Calculated properties

We ran r2SCAN on ZrCuAgZn (F-43m) and found that its shear modulus is 49.7 GPa, its E is 132 GPa, its Poisson's ratio ν is 0.33, its calculated density is 8.55 g/cm3, its bulk modulus is 127 GPa and its elastic anisotropy index Aᵁ is 1.4. When trigonal CuMgYP₂ (P3m1) is calculated with r2SCAN, the slope of E_g versus pressure is 53.3 meV/GPa, the calculated bandgap volume deformation potential α_V is -3.83 eV and the bulk modulus is 71.9 GPa. When monoclinic Mn₂Ag₃Br₈ (C2/m) is calculated with r2SCAN+U+rVV10, the electronic density of states at the Fermi level N(E_F) is 0.48 per eV per atom. We ran r2SCAN on the (0001) surface plane of B82-AlZr₂ (P6₃/mmc) (top layer ZrAl, then Zr) and found that its E_vac − E_F is 3.69 eV. When hexagonal InZn₂Pt (P6₃/mmc) is calculated with r2SCAN, the real dielectric function ε_1(633 nm) is 2.5 and the dielectric loss factor ε″ at 633 nm wavelength is 20. When Ga2Se2Te (I41md) (-1.5% biaxial strain in the (110) plane) is calculated with PBEsol, the frequency of the lowest Γ-point optical mode (negative values denote imaginary frequencies) is 38.42 cm^-1. We ran r2SCAN+rVV10 on monoclinic CeCa₂LiTe₄ (P2/m) and found that its mean atomic volume is 31.6 Å³/atom. When TaAu3Al2 (P4/mmm) is calculated with optPBE-vdW, the frequency of the lowest Γ-point optical mode (negative values denote imaginary frequencies) is 23.71 cm^-1.